First-principles data

1. NaLaSn<sub>2</sub>Se<sub>4</sub> (space group Fmm2): DFT-r2SCAN magnetic moment per formula unit 0.00 μB